compound & space group & theory & calculated smallest valence-to-conduction band gap at the same k-point [eV] \\
\hline
SrInSiH & P3m1 & HSE06 & 1.675 \\